1. TlSc(CO3)2 [C2/c]: r²SCAN effective mass of holes at 12° to the bc-plane normal 2.7 m_0, effective mass of holes at 12° to the c-axis 4.9 m_0, hole effective mass along [010] 6.0 m_0
2. FeNa2GeCl6 [P1, No. 1]: r2SCAN+U hole mass m_h at 5° off the b-axis 3.5 m_0, hole effective mass along a direction 5° from [10−1] 4.4 m_0, hole effective mass along a direction 4° from [1−11] 46 m_0
3. NaMgVCl6 [P-31c]: r2SCAN+U effective mass of holes in the a–b plane 4.2 m_0, hole eff. mass (c direction) 38 m_0
4. LiGdCu2F8 [I222]: r²SCAN hole effective mass along [010] 12 m_0, hole effective mass along [100] 20 m_0
5. RbSbH2Cl8 [P-1, No. 2]: r2SCAN+rVV10 hole effective mass along a direction 10° from [1−10] 1.7 m_0, hole effective mass along a direction 11° from [110] 4.3 m_0, hole effective mass perpendicular to the ab plane 41 m_0
6. BaSb2Te4 [Cmcm]: r2SCAN+rVV10 hole effective mass along [100] 0.31 m_0, hole effective mass along [010] 0.39 m_0, hole eff. mass (c direction) 0.56 m_0
7. C13H18Cl2FeN4O [P1, No. 1]: r2SCAN+rVV10 hole effective mass along a direction 5° from [011] 33 m_0
8. Hf3MnK2S8 [R3m, No. 160]: r2SCAN+rVV10 effective mass of holes in the a–b plane 1.4 m_0
9. C13H14N2O5S [P-1, No. 2]: r2SCAN+rVV10 hole eff. mass (20° from ab-plane normal) 3.5 m_0, effective hole mass along a direction 20° from the a axis 21 m_0
10. Cr2O5 [Pmmn]: r2SCAN+U+rVV10 hole effective mass along [010] 5.4 m_0, hole effective mass along [100] 10 m_0
11. MoLaO4Br [Pc, No. 7]: r²SCAN hole effective mass along [010] 0.60 m_0, hole eff. mass (c direction) 1.2 m_0
12. K2RuO6H6 [P-1, No. 2]: r²SCAN hole effective mass along [100] 3.6 m_0, effective hole mass m_h parallel to [01−1] 47 m_0
13. PtSeS [R-3m, No. 166]: r2SCAN+rVV10 effective mass of holes in the a–b plane 1.2 m_0, hole eff. mass (c direction) 0.91 m_0
14. K3Y3HfSe8 [R-3m]: r2SCAN+rVV10 effective mass of holes in the a–b plane 0.49 m_0, hole eff. mass (c direction) 6.6 m_0
15. ScAcRb2S4 [P2/m, No. 10]: r2SCAN+rVV10 effective hole mass along a direction 7° from the a axis 0.47 m_0, hole effective mass along [010] 1.4 m_0, hole eff. mass (7° from ab-plane normal) 3.8 m_0
16. Pb2CdMgCs4 [C2/m, No. 12]: r²SCAN hole effective mass along [010] 1.3 m_0, hole effective mass along a direction 19° from [10−1] 2.0 m_0, hole effective mass along a direction 4° from [101] 2.9 m_0